First-principles data

GGA-PBE gives Cs$_2$CoS$_2$ (Ibam) (remark: other calculations of this phase find no net moment) a total magnetic moment of 3.0 μB/formula unit.
r2SCAN+rVV10 gives Ba$_4$NBr$_4$F (I222) a total spin moment of 0.00 μB per formula unit.
r²SCAN predicts that Nb$_3$Mn$_3$C (I4$_1$md) has a total spin moment of 2.23 μB per formula unit.
r²SCAN gives Zr$_3$Co$_2$Si$_4$ (C2/m) a total magnetic moment of 0.00 μB per formula unit.
LDA predicts that Pt$_4$NiCu$_5$ (C2/m) has a total spin moment of 0.01 μB per formula unit.
GGA-PBE gives Mn$_3$Sb (I4/mmm) a total spin moment of 1.1 μB per formula unit.
rev-vdW-DF2 gives thorium tungstate (I-4) a total magnetic moment per formula unit of 0.00 μB.
r²SCAN predicts that Y$_2$AlS (Cmcm) has a total magnetic moment of 0.00 μB/formula unit.